Simulation summary

## ZnCa2NAs in P21/m, No. 11
DFT (r2SCAN) results
conventional cell volume: 195.6 Å³
number of atoms in the cell: 10

## NaMg2RuH7 in P63/mmc
DFT (r2SCAN) results
conventional cell volume (Z = 2): 216.7 Å³
volume per atom: 9.850 Å³